Simulation summary

When LuAgCuAl in No. 216 is calculated with PBEsol, the cell volume is 272.6 Å³ and the number of formula units Z is 4.

We ran EAM (force field) on TiAl3 in Cmmm and found that its cell volume is 136.9 Å³ and its number of atoms in the cell is 8.

When PtNiGeSi in No. 25 is calculated with PBEsol, the cell volume (Z = 1) is 54.70 Å³.

When CsPb2InCl8 in No. 2 is calculated with r2SCAN+rVV10, the cell volume (Z = 1) is 342.2 Å³.

When PdCd2 in No. 164 is calculated with SevenNet-0 (machine-learned potential), the cell volume (Z = 1) is 58.28 Å³.

When In5NAs2Sb2 in No. 160 is calculated with r2SCAN, the cell volume (hexagonal axes, 30 atoms) is 849.7 Å³.

We ran r2SCAN on Ta12SnAu3 in No. 202 and found that its cell volume is 1146 Å³ and its number of atoms in the cell is 64.

We ran HSE06 on SrAgO2 in C2/m and found that its cell volume (Z = 4) is 247.5 Å³.

When Ti3NbSn2N2 in P3m1 is calculated with r2SCAN, the cell volume (8 atoms) is 117.9 Å³.

We ran r2SCAN on Cu2CdGeSe3S in No. 1 and found that its cell volume is 178.4 Å³ and its number of atoms in the cell is 8.

When Ge2SSe in No. 14 is calculated with rVV10, the cell volume is 379.0 Å³, the number of formula units Z is 4 and the volume per atom is 23.69 Å³.

When TaIr in No. 51 is calculated with HSE06, the cell volume (Z = 6) is 189.3 Å³ and the volume per atom is 15.78 Å³.

When BaAg2ZnPb in No. 44 is calculated with HISS, the cell volume (10 atoms) is 262.5 Å³.

We ran HSE06 on CuScSeTe in No. 160 and found that its cell volume (hexagonal axes, Z = 3) is 328.2 Å³.

When CoAuSn8 in No. 21 is calculated with PBE, the cell volume is 498.8 Å³ and the number of atoms in the cell is 20.

We ran r2SCAN+U on Mn2Cr3O10 in P42/mnm and found that its cell volume (Z = 2) is 281.1 Å³.

We ran PET-OMAD-S+D3(BJ) (machine-learned potential) on Sb2SeTe2 in R3m and found that its cell volume (hexagonal axes) is 417.7 Å³ and its number of atoms in the cell is 15.

When Si6C5Ge in No. 8 is calculated with PBEsol, the cell volume is 282.6 Å³ and the number of atoms in the cell is 24.

We ran r2SCAN on Sr3Al in No. 123 and found that its cell volume (4 atoms) is 172.7 Å³ and its volume per atom is 43.17 Å³.

When Sn3HfO8 in No. 12 is calculated with PET-OMat-S+D3(BJ) (machine-learned potential), the cell volume is 299.1 Å³ and the number of atoms in the cell is 24.

We ran r2SCAN on TiNb(PO4)3 in No. 161 and found that its cell volume (hexagonal axes) is 1419 Å³, its number of formula units Z is 6 and its volume per atom is 13.91 Å³.

When B2 LaAg is calculated with r2SCAN, the cell volume (Z = 1) is 55.57 Å³.

We ran PBEsol on SiC in No. 8 and found that its cell volume is 177.2 Å³ and its number of atoms in the cell is 16.

We ran TPSS on Ti4CN3 in Pm-3m and found that its cell volume (Z = 1) is 77.54 Å³.

We ran PET-OMAD-S (machine-learned potential) on TiAl in Cmmm and found that its cell volume is 63.09 Å³ and its number of atoms in the cell is 4.

We ran r2SCAN+rVV10 on RaCO3 in Pbcm and found that its cell volume (20 atoms) is 325.6 Å³.

We ran optB88-vdW on CaWS4 in No. 88 and found that its cell volume is 582.7 Å³, its number of atoms in the cell is 24 and its volume per atom is 24.28 Å³.

We ran SG4 on BeCuAgGeS4 in I-4 and found that its cell volume is 286.7 Å³, its number of formula units Z is 2 and its volume per atom is 17.92 Å³.

When CuGaSeS in No. 24 is calculated with r2SCANh, the cell volume (Z = 4) is 321.6 Å³.

We ran r2SCAN on SnCuPF in P4/mmm and found that its cell volume (Z = 1) is 68.75 Å³.

We ran r2SCAN on Ca4GeN4 in P21/c and found that its cell volume is 553.7 Å³ and its number of atoms in the cell is 36.

When C in Fd-3m is calculated with SevenNet-0 (machine-learned potential), the cell volume is 45.55 Å³ and the number of atoms in the cell is 8.